First-principles data

According to HSE06, tetragonal Co2In2O7 (I4_1/amd) has a size of the largest magnetic moment inside any cobalt atomic sphere of 1.04 Bohr magnetons.

At the HSE06 level, Rb3Li2VF8 (P-3m1) shows a size of the largest magnetic moment inside any vanadium atomic sphere of 1.55 Bohr magnetons.

According to HSE06, NiScAlO4 (Imma) has a size of the largest magnetic moment inside any nickel atomic sphere of 1.71 Bohr magnetons.

According to HSE06, triclinic Ni2SbO3 (P-1) has a size of the largest magnetic moment inside any nickel atomic sphere of 1.65 Bohr magnetons and a size of the largest magnetic moment inside any oxygen atomic sphere of 0.12 Bohr magnetons.

At the HSE06 level, trigonal InVMo2O8 (P-3m1) shows a size of the largest magnetic moment inside any vanadium atomic sphere of 1.50 Bohr magnetons.